DFT results

With r2SCAN+rVV10, we obtain for BaYGaS4 (P21/m) a gap slope with pressure of -49.0 meV/GPa, a theoretical gap slope with log volume of 2.14 eV, a theoretical least direct gap slope with log volume of 0.56 eV and a hydrostatic bulk modulus of 43.7 GPa.
Calculations on the (10-1) surface of FeGa2(PO4)3 (C2) (top layer O, then O and GaPO2) with r2SCAN+U yield a surface energy of 0.73 J/m2.
With r2SCAN with spin–orbit coupling, we obtain for electrons in monoclinic Dy2O3 (C2/m) a highest power factor over relaxation time (300 K) of 4.1 ×10¹⁰ W/(m K² s), a highest power factor over relaxation time (600 K) of 12 ×10¹⁰ W/(m K² s) and a highest power factor over relaxation time (900 K) of 20 ×10¹⁰ W/(m K² s).
With r2SCAN, we obtain for MgRhZn2 (I4/mmm) a field gradient Vzz (Mg) of 1.83 ×10²¹ V/m², a field gradient's asymmetry (Mg) of 0.00, a quadrupole coupling size (Mg) of 8.83 MHz, a highest NQR line (Mg) of 2.65 MHz, a field gradient Vzz (Rh) of -6.94 ×10²¹ V/m² and a field gradient's asymmetry (Rh) of 0.00.
With r2SCAN with spin–orbit coupling, we obtain for p-type conduction in Ag3AsSe4 (I-42m) (remark: The undoped crystal's own electrons and holes change the coefficient by 10 μV/K or more up to 10¹⁹ per cm³ at 300 K, up to 10²⁰ at 600 K and up to 10²⁰ at 900 K, and the second set's often at heavier doping and lower temperature too. Those values, of which some even have their sign reversed, hang on the gap, and on giving electrons and holes the same relaxation time. r2SCAN usually makes a gap too narrow. HSE06 gives these bands a gap of 0.56 eV) a Seebeck coefficient at 600 K (doping 1e+18 per cm³) of -48 μV/K, a Seebeck coefficient at 600 K (doping 1e+19 per cm³) of 43 μV/K, a Seebeck coefficient at 600 K (doping 1e+20 per cm³) of 274 μV/K and a Seebeck coefficient at 600 K (doping 1e+21 per cm³) of 152 μV/K.
With r2SCAN, we obtain for Ba2Mg15Ag2 (R-3m) a formation energy of -0.05 eV/atom.
Calculations on LaSc2Cu4Al (R-3m) with r2SCAN yield a shear modulus of 26.0 GPa, a Young's modulus of 69.5 GPa, a Poisson ratio of 0.34, a density of 5.70 g/cm³, a hydrostatic bulk modulus of 71.0 GPa and a universal anisotropy index of 0.44.
Calculations on Mg2MnNi2 (Immm) with r2SCAN yield a plasma frequency of 4.98 eV, a rms Fermi velocity of 5.72 ×10⁵ m/s, a resistivity times mean free path of 12.5 ×10⁻¹⁶ Ω m², a lowest plasma frequency of 4.74 eV, a highest plasma frequency of 5.17 eV and a resistivity times mean free path along best axis of 10.7 ×10⁻¹⁶ Ω m².
With r2SCAN+rVV10 with HSE06 band edges, we obtain for a lithium substitutional on cadmium (Li_Cd) in ordered CdTe0.2S0.8 (I-4m2) (lattice site 4e (0, 0, 0.41), growth environment where the defect forms most readily) a formation energy with Fermi level at valence band top (charge +1) of 1.72 eV, a formation energy with Fermi level at valence band top (charge 0) of 0.96 eV and a formation energy with Fermi level at valence band top (charge -1) of 1.04 eV.
Calculations on NaGdRe4O16·4H2O (P-4n2) with r2SCAN yield an energy above hull of 4 meV/atom, a cohesive energy of 4.98 eV/atom, a density of 4.67 g/cm³ and a formation energy with spin-orbit coupling of -1.712 eV/atom.
With r2SCAN, we obtain for Hf2ZrInN (P4/mmm) an elastic constant (C11) of 283 GPa, an elastic constant (C12) of 123 GPa, an elastic constant (C13) of 88.2 GPa, an elastic constant (C33) of 216 GPa, an elastic constant (C44) of 37.1 GPa and an elastic constant (C66) of 88.0 GPa.
Calculations on the (10-10) surface of Y2Fe3Si (P63/mmc) (slab thickness = 13.2 Å) with PBEsol yield a surface energy of 1.70 J/m2.
Calculations on La2Y3Ru2 (C2/m) with r2SCAN yield a mean interband ε2 from 800 to 2500 nm of 42.
With r2SCAN with spin–orbit coupling, we obtain for thenardite (Na2SO4) (Fddd) a valence spin splitting of 0.00 meV, a valence spin splitting coefficient α of 0.00 eV Å, a conduction spin splitting of 0.00 meV and a conduction spin splitting coefficient α of 0.00 eV Å.
With HSE06, we obtain for LaBiO2S (P3m1) a theoretical least direct gap of 3.90 eV, a theoretical band gap with spin-orbit coupling of 2.68 eV and a theoretical least direct gap with spin-orbit coupling of 3.11 eV.
With r2SCAN, we obtain for Fr2RbAsF6 (Fm-3m) an energy above hull of 34 meV/atom, a density of 5.58 g/cm³ and a formation energy with spin-orbit coupling of -2.644 eV/atom.
Calculations on a nitrogen substitutional on oxygen (N_O) in Ba2SrSeO6 (Fm-3m) (at the chemical potential limit most favorable to the defect) with r2SCAN with HSE06 band edges yield a formation energy with Fermi level in mid gap of 4.46 eV.
With r2SCAN, we obtain for BaGdF5 (C2/c) an effective density of valence states at 300 K of 4.6e+20 per cm³, a distance to the next valence band of its spin of 0.00 eV and a distance to the valence top of the other spin of 0.34 eV.
With r2SCAN+rVV10, we obtain for the WTe2(001)/Nd2O2S(01-11) interface (remark: this method failed a lab check: work of separation) a work of separation of 0.36 J/m².
With r2SCAN+rVV10, we obtain for C8H24Ge2InP (P-1) a volume of 10.1 Å³/atom.
Calculations on NiPt3 (Cmmm) with r2SCAN yield a field gradient Vzz (Ni) of -4.10 ×10²¹ V/m², a field gradient's asymmetry (Ni) of 0.75, a quadrupole coupling size (Ni) of 16.1 MHz and a highest NQR line (Ni) of 8.75 MHz.
Calculations on PdAu3F9 (Cc) with HSE06 yield a theoretical band gap of 0.28 eV.
Calculations on TlAuPaTe3 (P21/m) with r2SCAN+rVV10 yield a theoretical band gap of 0.57 eV.
Calculations on Al on In2AsP(001) with r2SCAN with HSE06 band edges (remark: this method failed a lab check: a barrier's change between two contacts on one III–V crystal; this method failed a lab check: a barrier's change between two nitrides or other such compounds on Si or Ge) yield an electron barrier of -0.103 eV and a hole barrier of 0.854 eV.